DFT results

formula  symmetry  system  functional  remark  result  lab value
WMoO6  P4mm  -  r2SCAN+D4  -  hole mass in the lightest direction 1.10 mₑ; holes' distance to the next band at their edge 0.07 eV  -
Mn₃CuAu  P4/nmm, tetragonal  -  r²SCAN  -  density 9.68 g/cm³; cohesive energy 3.61 eV/atom; states at Fermi level 0.30 per eV per atom  -
RuAgPt₂  P3m1, trigonal  -  SevenNet-0 (machine-learned potential)  -  lowest optical phonon at the zone centre (negative if imaginary) 25.56 cm⁻¹  -
wurtzite LiF  -  -  PBE0  -  formation energy -3.07 eV per atom  LiF (cubic, Fm-3m): formation enthalpy -612.1 kJ/mol, or -3.172 eV/atom (298 K)
TiMo  Pm-3m, cubic  -  r²SCAN  -  density 7.62 g/cm³; cohesive energy 5.16 eV/atom; states at Fermi level 1.81 per eV per atom  -
HfZrVN3  P3m1  F substituting for N (next to 3 V and 3 Zr), 16.7% F  GGA-PBE  doubtful  change in volume per atom 17.84 %  -
Ba₄Hf₃PoO₁₂  I4/m, tetragonal  -  HSE  -  net magnetic moment 0.00 μB per atom  -
La₃Lu  Pm-3m, cubic  -  PBEsol, Reuss's bound at 300 K  -  Reuss bulk modulus at 300 K by PBEsol 32.1 GPa  -